Simulation summary

monoclinic rubidium hexacyanocobaltate(III) (Rb₃Co(CN)₆) [P2₁/c, no. 14]; r2SCAN; cell volume (Z = 2): 634.9 Å³
monoclinic Cu₂O₄Y [C2/c, no. 15]; r2SCAN; cell volume: 303.5 Å³; number of formula units Z: 4
tetragonal TaZn₈ [I4/mmm, no. 139]; r2SCAN; cell volume: 259.4 Å³; number of atoms in the cell: 18; volume per atom: 14.41 Å³
orthorhombic NiPd₂Zn [Pmm2, no. 25]; PBE; cell volume (Z = 1): 55.35 Å³; volume per atom: 13.84 Å³
CdZn2SeTe2 [Cm]; MACE-MPA-0 (machine-learned potential); cell volume (Z = 2): 356.8 Å³
monoclinic CaO₆Pb₂Te [C2/m, no. 12]; HSE06; cell volume: 286.0 Å³; number of atoms in the cell: 20; volume per atom: 14.30 Å³
cubic CdTe₄Zn₃ [P-43m, no. 215]; SCAN; cell volume (8 atoms): 238.5 Å³
cubic Ba₂O₆RhV [Fm-3m, no. 225]; Hartree-Fock; cell volume (40 atoms): 504.1 Å³
TiPtPb [F-43m]; r2SCAN; cell volume: 249.8 Å³; number of atoms in the cell: 12
orthorhombic As₂BGa₂Sb [Imm2, no. 44]; HSE06; cell volume (Z = 2): 253.3 Å³
tetragonal LaNi₂O₆Y [P4/mmm, no. 123]; SevenNet-0 (machine-learned potential); cell volume: 110.8 Å³; number of formula units Z: 1
monoclinic Ir₃Zn [C2/m, no. 12]; r2SCAN; cell volume: 112.3 Å³; number of formula units Z: 2
HfV2O6 [Pbcn]; r2SCAN+U; cell volume (Z = 4): 367.2 Å³
orthorhombic ClIIr₂Te₂ [Pmm2, no. 25]; r2SCAN+rVV10; cell volume: 156.3 Å³; number of atoms in the cell: 6; volume per atom: 26.05 Å³
rhombohedral CGd₂O [R-3m, no. 166]; PBE; cell volume (hexagonal axes): 193.4 Å³; number of formula units Z: 3
trigonal Ir₂Rh [P-3m1, no. 164]; MACE-MPA-0 (machine-learned potential); cell volume (3 atoms): 42.84 Å³
hexagonal Al₃BP₄ [P6₃mc, no. 186]; r2SCAN; cell volume (Z = 2): 289.3 Å³
NaSrAlH2F4 [P321]; r2SCAN+rVV10; cell volume (27 atoms): 344.5 Å³; volume per atom: 12.76 Å³
rhombohedral NdRbSeTe [R3m, no. 160]; r2SCAN+rVV10; cell volume (hexagonal axes): 424.6 Å³; number of formula units Z: 3
trigonal CrF₆LiMn [P-31c, no. 163]; r2SCAN; cell volume (Z = 2): 199.3 Å³
TiPt2S2Se4 [P3m1]; rVV10; cell volume: 191.7 Å³; number of formula units Z: 1
cubic CoTa₇ [Pm-3, no. 200]; SevenNet-0 (machine-learned potential); cell volume (Z = 1): 140.5 Å³
YOI [P4/nmm]; r2SCAN+rVV10; cell volume (Z = 2): 141.5 Å³; volume per atom: 23.58 Å³
trigonal AlGe₂Nd [P-3m1, no. 164]; HSE12 (remark: doubtful: it relaxed to a cell whose proportions differ from the given one's by over 8%); cell volume: 185.4 Å³; number of formula units Z: 2; volume per atom: 23.17 Å³